DFT results

[HSE06 hybrid DFT] CsYGeBr6 (space group P312): calculated smallest direct gap = 4.45 eV, calculated energy gap including spin-orbit interaction = 4.34 eV
[HSE06 hybrid DFT] cryolite-type Na₃InF₆: calculated smallest direct gap = 7.57 eV
[HSE06 hybrid DFT] Ac2CdZrO6 (space group P21/c): calculated smallest direct gap = 5.65 eV, calculated energy gap including spin-orbit interaction = 5.09 eV, calculated minimum direct band gap with spin-orbit coupling = 5.60 eV
[HSE06 hybrid DFT] CsTlFeBr₄ (space group #11): calculated smallest direct gap = 3.53 eV, calculated energy gap including spin-orbit interaction = 3.48 eV